With SevenNet-0 (machine-learned potential), we obtain for NiAl (P213) a unit cell volume of 98.33 Å³ and a number of atoms in the cell of 8. Calculations on LiSnBi (F-43m, #216) with r²SCAN yield a unit cell volume of 309.1 Å³ and a number of formula units Z of 4. Calculations on CSi6 (R3m, #160) with GFN1-xTB (tight binding) yield a unit cell volume (hexagonal axes) of 786.7 Å³ and a number of formula units Z of 6. Calculations on Fe2CoGa (F-43m) with revTPSS yield a unit cell volume of 179.7 Å³, a number of formula units Z of 4 and a volume per atom of 11.23 Å³. With r²SCAN, we obtain for MnCo3Ni4Ge4 (P-3m1, #164) a unit cell volume (12 atoms) of 142.7 Å³. With PBE+D3(BJ), we obtain for Zn2NCl (P3m1) a unit cell volume of 66.38 Å³, a number of atoms in the cell of 4 and a volume per atom of 16.59 Å³. Calculations on RuRhGaGe (F-43m, #216) with AM05 yield a unit cell volume (16 atoms) of 215.4 Å³. Calculations on PdPtIn2 (P4/mmm) with HSE06 yield a unit cell volume of 70.25 Å³, a number of atoms in the cell of 4 and a volume per atom of 17.56 Å³. Calculations on Sr4Zn4Sn19 (I-43m, #217) with r²SCAN yield a unit cell volume (54 atoms) of 1646 Å³. With HSE06, we obtain for YTiZr (P3m1) a unit cell volume (3 atoms) of 71.85 Å³ and a volume per atom of 23.95 Å³. With r²SCAN, we obtain for ordered Ga0.5Al0.5O (R-3m, #166) a unit cell volume (hexagonal axes) of 123.6 Å³, a number of atoms in the cell of 12 and a volume per atom of 10.30 Å³. Calculations on CuAl4 (I4/m, #87) with r²SCAN yield a unit cell volume of 149.7 Å³ and a number of atoms in the cell of 10. With r2SCAN+U, we obtain for CuNi2AsO6 (R3) a unit cell volume (hexagonal axes, Z = 3) of 286.8 Å³. Calculations on Ba6Ni5O15 (R32, #155) with r2SCAN+U yield a unit cell volume (hexagonal axes) of 1088 Å³, a number of formula units Z of 3 and a volume per atom of 13.95 Å³. With MACE-MPA-0 (machine-learned potential), we obtain for TaVO5 (Pm, #6) a unit cell volume of 92.46 Å³ and a number of atoms in the cell of 7. With vdW-DF-cx, we obtain for Ba2PaN2 (P-3m1) a unit cell volume (Z = 1) of 119.0 Å³ and a volume per atom of 23.80 Å³. Calculations on Co2IrBi (C2/m, #12) with r2SCAN+rVV10 yield a unit cell volume (96 atoms) of 1674 Å³ and a volume per atom of 17.44 Å³. With rSCAN, we obtain for Na5PS (P4/mmm, #123) a unit cell volume (7 atoms) of 152.7 Å³. Calculations on matlockite-type PbBrF with HSE06 yield a unit cell volume (6 atoms) of 139.0 Å³. Calculations on delafossite LaCuO2 (R-3m, #166) with HSE06 yield a unit cell volume (hexagonal axes, 12 atoms) of 217.0 Å³. Calculations on Mg2Hg2ZnS5 (R3m, #160) with PBEsol yield a unit cell volume (hexagonal axes) of 689.0 Å³ and a number of formula units Z of 3. Calculations on Ru2ZnSn (Fm-3m) with r²SCAN yield a unit cell volume of 238.6 Å³, a number of atoms in the cell of 16 and a volume per atom of 14.91 Å³. Calculations on GaAl3Sb4 (I-42m) with r2SCAN+rVV10 yield a unit cell volume of 464.2 Å³ and a number of formula units Z of 2. Calculations on ScFeCo (Imma, #74) with PBEsol yield a unit cell volume (Z = 4) of 158.7 Å³ and a volume per atom of 13.23 Å³. Calculations on ZrTa3 (Fm-3m) with HSE06 yield a unit cell volume (16 atoms) of 306.2 Å³. With LDA, we obtain for Ga6AsSb5 (P3m1, #156) a unit cell volume of 322.4 Å³, a number of atoms in the cell of 12 and a volume per atom of 26.87 Å³. With LDA, we obtain for InGa3Sb4 (P-43m) a unit cell volume of 231.9 Å³ and a number of formula units Z of 1. With r2SCAN+U, we obtain for TiV3O9 (Cc, #9) a unit cell volume (Z = 4) of 802.4 Å³ and a volume per atom of 15.43 Å³. Calculations on CuTe (R3m, #160) with MACE-MPA-0 (machine-learned potential) yield a unit cell volume (hexagonal axes) of 394.6 Å³ and a number of formula units Z of 9. With MACE-MPA-0 (machine-learned potential), we obtain for HfSiO4 (Cmmm, #65) a unit cell volume (12 atoms) of 122.3 Å³. With r2SCAN+rVV10, we obtain for MgSO3·6H2O (R3, #146) a unit cell volume (hexagonal axes, 69 atoms) of 594.1 Å³ and a volume per atom of 8.610 Å³. With SevenNet-0+D3(BJ) (machine-learned potential), we obtain for Mo2SSe3 (P3m1) a unit cell volume of 116.3 Å³ and a number of formula units Z of 1.